Computed values

crystal, symmetry, case, method, remark, result
CuInZrSeS2, #63, conduction electrons, r²SCAN with spin–orbit coupling, "The undoped crystal's own electrons and holes change the coefficient by 10 μV/K or more up to 10¹⁸ per cm³ at 600 K and up to 10¹⁹ at 900 K, and the second set's often at heavier doping and lower temperature too. Those values hang on the gap, and on giving electrons and holes the same relaxation time. r2SCAN usually makes a gap too narrow", Seebeck coefficient at 900 K (doping 1e+18 per cm³) -85 μV/K; Seebeck coefficient at 900 K (doping 1e+19 per cm³) -341 μV/K; Seebeck coefficient at 900 K (doping 1e+20 per cm³) -333 μV/K; Seebeck coefficient at 900 K (doping 1e+21 per cm³) -145 μV/K
SrZnOSe, #186, valence-band holes, r²SCAN with spin–orbit coupling, -, Seebeck coefficient at 900 K (doping 1e+18 per cm³) 668 μV/K; Seebeck coefficient at 900 K (doping 1e+19 per cm³) 471 μV/K; Seebeck coefficient at 900 K (doping 1e+20 per cm³) 283 μV/K; Seebeck coefficient at 900 K (doping 1e+21 per cm³) 130 μV/K
Sn4Te3Se, #65, valence-band holes, HSE06 with spin–orbit coupling, -, Seebeck coefficient at 900 K (doping 1e+18 per cm³) 44 μV/K; Seebeck coefficient at 900 K (doping 1e+19 per cm³) 74 μV/K; Seebeck coefficient at 900 K (doping 1e+20 per cm³) 171 μV/K
AgAlSeS, #24, conduction electrons, r²SCAN with spin–orbit coupling, -, Seebeck coefficient at 900 K (doping 1e+18 per cm³) -441 μV/K; Seebeck coefficient at 900 K (doping 1e+19 per cm³) -249 μV/K; Seebeck coefficient at 900 K (doping 1e+20 per cm³) -94 μV/K
SrMgNiH4, #198, valence-band holes, r²SCAN with spin–orbit coupling, -, Seebeck coefficient at 900 K (doping 1e+18 per cm³) 840 μV/K; Seebeck coefficient at 900 K (doping 1e+19 per cm³) 642 μV/K; Seebeck coefficient at 900 K (doping 1e+20 per cm³) 444 μV/K; Seebeck coefficient at 900 K (doping 1e+21 per cm³) 245 μV/K
Hg2ZnTe3, #9, valence-band holes, HSE06 with spin–orbit coupling, -, Seebeck coefficient at 900 K (doping 1e+18 per cm³) -61 μV/K; Seebeck coefficient at 900 K (doping 1e+19 per cm³) 343 μV/K; Seebeck coefficient at 900 K (doping 1e+20 per cm³) 204 μV/K; Seebeck coefficient at 900 K (doping 1e+21 per cm³) 75 μV/K
CuP2, #14, conduction electrons, r²SCAN with spin–orbit coupling, "The undoped crystal's own electrons and holes change the coefficient by 10 μV/K or more up to 10¹⁸ per cm³ at 900 K, and the second set's often at heavier doping and lower temperature too. Those values hang on the gap, and on giving electrons and holes the same relaxation time. r2SCAN usually makes a gap too narrow. HSE06 gives these bands a gap of 1.52 eV", Seebeck coefficient at 900 K (doping 1e+18 per cm³) -363 μV/K; Seebeck coefficient at 900 K (doping 1e+19 per cm³) -497 μV/K; Seebeck coefficient at 900 K (doping 1e+20 per cm³) -310 μV/K; Seebeck coefficient at 900 K (doping 1e+21 per cm³) -157 μV/K
γ-Li2BeSiO4, -, valence-band holes, HSE06 with spin–orbit coupling, -, Seebeck coefficient at 900 K (doping 1e+18 per cm³) 825 μV/K; Seebeck coefficient at 900 K (doping 1e+19 per cm³) 627 μV/K; Seebeck coefficient at 900 K (doping 1e+20 per cm³) 430 μV/K; Seebeck coefficient at 900 K (doping 1e+21 per cm³) 241 μV/K
NaMg(SO4)F·2H2O, #11, conduction electrons, r²SCAN with spin–orbit coupling, -, Seebeck coefficient at 900 K (doping 1e+18 per cm³) -554 μV/K; Seebeck coefficient at 900 K (doping 1e+19 per cm³) -356 μV/K; Seebeck coefficient at 900 K (doping 1e+20 per cm³) -171 μV/K
BaZr(PO4)2, #164, valence-band holes, r²SCAN with spin–orbit coupling, "The holes are so heavy that they may hop rather than move in bands, which the calculation assumes", Seebeck coefficient at 900 K (doping 1e+18 per cm³) 899 μV/K; Seebeck coefficient at 900 K (doping 1e+19 per cm³) 701 μV/K; Seebeck coefficient at 900 K (doping 1e+20 per cm³) 502 μV/K; Seebeck coefficient at 900 K (doping 1e+21 per cm³) 304 μV/K
K4SiO4, #14, conduction electrons, HSE06 with spin–orbit coupling, -, Seebeck coefficient at 900 K (doping 1e+18 per cm³) -545 μV/K; Seebeck coefficient at 900 K (doping 1e+19 per cm³) -349 μV/K; Seebeck coefficient at 900 K (doping 1e+20 per cm³) -165 μV/K
monoclinic ZnAs2, -, valence-band holes, HSE06 with spin–orbit coupling, -, Seebeck coefficient at 900 K (doping 1e+18 per cm³) 565 μV/K; Seebeck coefficient at 900 K (doping 1e+19 per cm³) 409 μV/K; Seebeck coefficient at 900 K (doping 1e+20 per cm³) 218 μV/K; Seebeck coefficient at 900 K (doping 1e+21 per cm³) 73 μV/K
PbSnTe2, #160, conduction electrons, r²SCAN with spin–orbit coupling, "The undoped crystal's own electrons and holes change the coefficient by 10 μV/K or more up to 10¹⁹ per cm³ at 300 K, up to 10²⁰ at 600 K and up to 10²⁰ at 900 K, and the second set's often at heavier doping and lower temperature too. Those values hang on the gap, and on giving electrons and holes the same relaxation time. r2SCAN usually makes a gap too narrow. HSE06 gives these bands a gap of 0.16 eV", Seebeck coefficient at 900 K (doping 1e+18 per cm³) -49 μV/K; Seebeck coefficient at 900 K (doping 1e+19 per cm³) -62 μV/K; Seebeck coefficient at 900 K (doping 1e+20 per cm³) -144 μV/K; Seebeck coefficient at 900 K (doping 1e+21 per cm³) -84 μV/K
half-Heusler LiInSn, F-43m, holes, HSE06 with spin–orbit coupling, -, Seebeck coefficient at 900 K (doping 1e+18 per cm³) -47 μV/K; Seebeck coefficient at 900 K (doping 1e+19 per cm³) -41 μV/K; Seebeck coefficient at 900 K (doping 1e+20 per cm³) 24 μV/K; Seebeck coefficient at 900 K (doping 1e+21 per cm³) 54 μV/K
CuCd2GaTe4, I-42m, holes, HSE06 with spin–orbit coupling, -, Seebeck coefficient at 900 K (doping 1e+18 per cm³) 607 μV/K; Seebeck coefficient at 900 K (doping 1e+19 per cm³) 412 μV/K; Seebeck coefficient at 900 K (doping 1e+20 per cm³) 225 μV/K; Seebeck coefficient at 900 K (doping 1e+21 per cm³) 86 μV/K
Sr2H3I, #164, conduction electrons, HSE06 with spin–orbit coupling, -, Seebeck coefficient at 900 K (doping 1e+18 per cm³) -776 μV/K; Seebeck coefficient at 900 K (doping 1e+19 per cm³) -577 μV/K; Seebeck coefficient at 900 K (doping 1e+20 per cm³) -380 μV/K; Seebeck coefficient at 900 K (doping 1e+21 per cm³) -188 μV/K
C5H5Cs, Pnma, electrons, r²SCAN with spin–orbit coupling, -, Seebeck coefficient at 900 K (doping 1e+18 per cm³) -721 μV/K; Seebeck coefficient at 900 K (doping 1e+19 per cm³) -523 μV/K; Seebeck coefficient at 900 K (doping 1e+20 per cm³) -326 μV/K; Seebeck coefficient at 900 K (doping 1e+21 per cm³) -142 μV/K
NaCl-type KBr, -, conduction electrons, r²SCAN with spin–orbit coupling, -, Seebeck coefficient at 900 K (doping 1e+18 per cm³) -514 μV/K; Seebeck coefficient at 900 K (doping 1e+19 per cm³) -318 μV/K; Seebeck coefficient at 900 K (doping 1e+20 per cm³) -140 μV/K
MoO2Cl2·H2O, #31, conduction electrons, r²SCAN with spin–orbit coupling, -, Seebeck coefficient at 900 K (doping 1e+18 per cm³) -815 μV/K; Seebeck coefficient at 900 K (doping 1e+19 per cm³) -616 μV/K; Seebeck coefficient at 900 K (doping 1e+20 per cm³) -418 μV/K; Seebeck coefficient at 900 K (doping 1e+21 per cm³) -214 μV/K
RbYS2, #166, conduction electrons, r²SCAN with spin–orbit coupling, -, Seebeck coefficient at 900 K (doping 1e+18 per cm³) -681 μV/K; Seebeck coefficient at 900 K (doping 1e+19 per cm³) -483 μV/K; Seebeck coefficient at 900 K (doping 1e+20 per cm³) -288 μV/K; Seebeck coefficient at 900 K (doping 1e+21 per cm³) -118 μV/K
zircon (ZrSiO4), -, conduction electrons, r²SCAN with spin–orbit coupling, -, Seebeck coefficient at 900 K (doping 1e+18 per cm³) -866 μV/K; Seebeck coefficient at 900 K (doping 1e+19 per cm³) -668 μV/K; Seebeck coefficient at 900 K (doping 1e+20 per cm³) -470 μV/K; Seebeck coefficient at 900 K (doping 1e+21 per cm³) -270 μV/K
orthorhombic-I ZrO2, Pbca, electrons, HSE06 with spin–orbit coupling, -, Seebeck coefficient at 900 K (doping 1e+18 per cm³) -745 μV/K; Seebeck coefficient at 900 K (doping 1e+19 per cm³) -547 μV/K; Seebeck coefficient at 900 K (doping 1e+20 per cm³) -350 μV/K; Seebeck coefficient at 900 K (doping 1e+21 per cm³) -168 μV/K
Bi7O5F11, #5, valence-band holes, r²SCAN with spin–orbit coupling, "The holes are so heavy that they may hop rather than move in bands, which the calculation assumes", Seebeck coefficient at 900 K (doping 1e+18 per cm³) 813 μV/K; Seebeck coefficient at 900 K (doping 1e+19 per cm³) 615 μV/K; Seebeck coefficient at 900 K (doping 1e+20 per cm³) 416 μV/K; Seebeck coefficient at 900 K (doping 1e+21 per cm³) 216 μV/K
Ba4Au2AsP, #10, valence-band holes, HSE06 with spin–orbit coupling, -, Seebeck coefficient at 900 K (doping 1e+18 per cm³) -474 μV/K; Seebeck coefficient at 900 K (doping 1e+19 per cm³) 406 μV/K; Seebeck coefficient at 900 K (doping 1e+20 per cm³) 449 μV/K; Seebeck coefficient at 900 K (doping 1e+21 per cm³) 260 μV/K
wurtzite AlSb, -, conduction electrons, r²SCAN with spin–orbit coupling, -, Seebeck coefficient at 900 K (doping 1e+18 per cm³) -730 μV/K; Seebeck coefficient at 900 K (doping 1e+19 per cm³) -536 μV/K; Seebeck coefficient at 900 K (doping 1e+20 per cm³) -339 μV/K; Seebeck coefficient at 900 K (doping 1e+21 per cm³) -149 μV/K
LiSr3SbO6, R-3c, electrons, HSE06 with spin–orbit coupling, -, Seebeck coefficient at 900 K (doping 1e+18 per cm³) -523 μV/K; Seebeck coefficient at 900 K (doping 1e+19 per cm³) -326 μV/K; Seebeck coefficient at 900 K (doping 1e+20 per cm³) -147 μV/K
Sr2GeS4, P21/m, electrons, HSE06 with spin–orbit coupling, -, Seebeck coefficient at 900 K (doping 1e+18 per cm³) -682 μV/K; Seebeck coefficient at 900 K (doping 1e+19 per cm³) -485 μV/K; Seebeck coefficient at 900 K (doping 1e+20 per cm³) -291 μV/K; Seebeck coefficient at 900 K (doping 1e+21 per cm³) -124 μV/K
Cu2ZnSiTe2S2, C2, holes, r²SCAN with spin–orbit coupling, "The undoped crystal's own electrons and holes change the coefficient by 10 μV/K or more up to 10¹⁸ per cm³ at 900 K, and the second set's often at heavier doping and lower temperature too. Those values hang on the gap, and on giving electrons and holes the same relaxation time. r2SCAN usually makes a gap too narrow. HSE06 gives these bands a gap of 1.66 eV", Seebeck coefficient at 900 K (doping 1e+18 per cm³) 663 μV/K; Seebeck coefficient at 900 K (doping 1e+19 per cm³) 547 μV/K; Seebeck coefficient at 900 K (doping 1e+20 per cm³) 353 μV/K; Seebeck coefficient at 900 K (doping 1e+21 per cm³) 176 μV/K
LaAgTiO4, #129, conduction electrons, HSE06 with spin–orbit coupling, -, Seebeck coefficient at 900 K (doping 1e+18 per cm³) -593 μV/K; Seebeck coefficient at 900 K (doping 1e+19 per cm³) -395 μV/K; Seebeck coefficient at 900 K (doping 1e+20 per cm³) -200 μV/K
layered antiperovskite Li7O2Br3, I4/mmm, holes, HSE06 with spin–orbit coupling, -, Seebeck coefficient at 900 K (doping 1e+18 per cm³) 838 μV/K; Seebeck coefficient at 900 K (doping 1e+19 per cm³) 640 μV/K; Seebeck coefficient at 900 K (doping 1e+20 per cm³) 442 μV/K; Seebeck coefficient at 900 K (doping 1e+21 per cm³) 248 μV/K
orthorhombic LaTaO4, -, valence-band holes, r²SCAN with spin–orbit coupling, -, Seebeck coefficient at 900 K (doping 1e+18 per cm³) 847 μV/K; Seebeck coefficient at 900 K (doping 1e+19 per cm³) 648 μV/K; Seebeck coefficient at 900 K (doping 1e+20 per cm³) 450 μV/K; Seebeck coefficient at 900 K (doping 1e+21 per cm³) 253 μV/K
Ag2GeTe3, Cc, electrons, HSE06 with spin–orbit coupling, -, Seebeck coefficient at 900 K (doping 1e+18 per cm³) -110 μV/K; Seebeck coefficient at 900 K (doping 1e+19 per cm³) -222 μV/K; Seebeck coefficient at 900 K (doping 1e+20 per cm³) -180 μV/K; Seebeck coefficient at 900 K (doping 1e+21 per cm³) -78 μV/K